Simulation summary

With r2SCAN+rVV10, we obtain for NbTe₄(110) deposited on Cu₂CdSnTe₄(101) a shortest distance across the interface of 2.86 Å and a dipole potential step across the interface of -0.97 eV.
With r2SCAN+rVV10, we obtain for PdAs₂(100) deposited on SnF₄(001) a shortest distance across the interface of 2.58 Å and a dipole potential step across the interface of -1.83 eV.
Calculations on YZn(111) deposited on SrCaSn(001) with r2SCAN+rVV10 yield a shortest distance across the interface of 3.03 Å and a dipole potential step across the interface of 1.33 eV.
Calculations on TaN(101̄0) [P6̄m2] deposited on LiNbO₃(112̄0) with r2SCAN+rVV10 yield a shortest distance across the interface of 2.02 Å and a dipole potential step across the interface of 0.33 eV.
Calculations on Fm-3m TiN(100) on I-42d ZnGeP2(110) with r2SCAN+rVV10 yield a shortest distance across the interface of 2.62 Å and a dipole potential step across the interface of -2.40 eV.
Calculations on Sr₃P₄(100) deposited on Ag₂SeO₄(011) with r2SCAN+rVV10 yield a shortest distance across the interface of 1.62 Å.
With r2SCAN+rVV10, we obtain for Fm-3m TaN(100) on I-42m Zr3GeO8(001) a shortest distance across the interface of 2.03 Å and a dipole potential step across the interface of -1.70 eV.
Calculations on CrB(111) deposited on cubic ZnS(110) with r2SCAN+rVV10 yield a shortest distance across the interface of 1.87 Å and a dipole potential step across the interface of 0.816 eV.
With r2SCAN+rVV10, we obtain for NdHg(100) deposited on MnS(100) a shortest distance across the interface of 2.77 Å and a dipole potential step across the interface of -0.22 eV.
With r2SCAN+rVV10, we obtain for Co₂MnSi(110) deposited on KZnF₃(110) a shortest distance across the interface of 2.00 Å and a dipole potential step across the interface of 0.396 eV.
With r2SCAN+rVV10, we obtain for Cd(0001) deposited on trigonal GeO₂(101̄1) a shortest distance across the interface of 2.20 Å.
Calculations on Cu(100) deposited on BiGaO₃(001), lattice match 3 with r2SCAN+rVV10 yield a shortest distance across the interface of 2.01 Å and a dipole potential step across the interface of -0.159 eV.